| formula | system | method | calculated energy band gap [eV] | measured |
|---|---|---|---|---|
| cinnabar-type CdTe | on the lattice of HgTe | PBE0@PBE | 1.5 | unstrained CdTe (zinc blende, F-43m): band gap = 1.5 eV |